Calculated properties

PET-OMat-S+D3(BJ) (machine-learned potential) run on Al2In3P2As3 (#160), (0001)-plane biaxial strain: +1%, cell clamped out of plane (remark: without LO-TO splitting) finished: highest zone-center phonon frequency = 429 cm⁻¹
r2SCAN+rVV10 run on ZrSn2S2Se4 (#164) (remark: without LO-TO splitting) finished: highest zone-center phonon frequency = 321 cm⁻¹
PBEsol run on scandium aluminum nitride ScAl4N5 (#119) (remark: without LO-TO splitting) finished: highest zone-center phonon frequency = 812 cm⁻¹
PBEsol run on Al4Ga2P5As (#156) (remark: without LO-TO splitting) finished: highest zone-center phonon frequency = 466 cm⁻¹
r2SCAN run on calcium iridium oxide CaIr2O6 (#62) (remark: without LO-TO splitting) finished: highest zone-center phonon frequency = 677 cm⁻¹
PBEsol run on Cd3Hg2S4Se (#160), (0001)-plane biaxial strain: +3% (remark: without LO-TO splitting) finished: highest zone-center phonon frequency = 277 cm⁻¹
r2SCAN run on scandium bismuth sulfide Sc3Bi2S (#71) (remark: without LO-TO splitting) finished: highest zone-center phonon frequency = 278 cm⁻¹
r2SCAN run on potassium strontium beryllium fluoride K2SrBe2F8 (#166) (remark: has imaginary modes; without LO-TO splitting) finished: highest zone-center phonon frequency = 856 cm⁻¹
BEEF-vdW run on Heusler Fe2TiGe (remark: without LO-TO splitting) finished: highest zone-center phonon frequency = 290 cm⁻¹
r2SCAN run on SrGeV2O8 (#12) (remark: has imaginary modes; without LO-TO splitting) finished: highest zone-center phonon frequency = 974 cm⁻¹
rVV10 run on GeAsSe (Pnna), -1.5% biaxial strain in the (001) plane (remark: without LO-TO splitting) finished: highest zone-center phonon frequency = 301 cm⁻¹
HSE06 run on LaPdSi (I41md) (remark: without LO-TO splitting) finished: highest zone-center phonon frequency = 307 cm⁻¹
r2SCAN run on MgGeN2 (I-42d) (remark: without LO-TO splitting) finished: highest zone-center phonon frequency = 756 cm⁻¹
r2SCAN run on Sr3AlHO4 (I4/mcm) (remark: without LO-TO splitting) finished: highest zone-center phonon frequency = 1039 cm⁻¹
r2SCAN run on NiRhF6 (R-3) (remark: without LO-TO splitting) finished: highest zone-center phonon frequency = 566 cm⁻¹
r2SCAN run on rubidium lutetium oxide RbLuO2 (#166) (remark: without LO-TO splitting) finished: highest zone-center phonon frequency = 498 cm⁻¹